Computed values

## BaPbTi2O6 (barium lead titanium oxide) (R3m, #160)
r2SCAN results
unit-cell volume (hexagonal axes, Z = 3): 383.7 Å³

## C4Cl4S3 (P-1, #2)
rVV10 results
unit-cell volume (22 atoms): 446.8 Å³

## AgBiO2 (silver bismuth oxide) (C2/m, #12)
HSE06 results
unit-cell volume (16 atoms): 305.5 Å³

## Mg6SiSb2Te (P1, #1)
PBE results
unit-cell volume: 569.0 Å³
number of formula units Z: 2

## Tl4Y3NpTe8 (thallium yttrium neptunium telluride) (R-3m, #166)
r2SCAN+rVV10 results
unit-cell volume (hexagonal axes, 48 atoms): 1657 Å³

## pyrite PdSe2
PET-OMat-S (machine-learned potential) results
unit-cell volume (12 atoms): 247.8 Å³

## Ni2MnO6 (nickel manganese oxide) (P-31m, #162)
r2SCAN+rVV10 results
unit-cell volume (9 atoms): 89.10 Å³

## Zr2AlSe (Cmcm)
r2SCAN results
unit-cell volume (16 atoms): 321.1 Å³